First-principles data

Cu2 Sn3 [R-3c] by r2SCAN -> L* 93, colour parameter a* -1, yellowness (b*) 2, C* (CIELAB color) 2